monoclinic AgBiO2 (C2/m, No. 12) by r2SCAN → shortest Bi nearest-neighbor distance 2.134 Å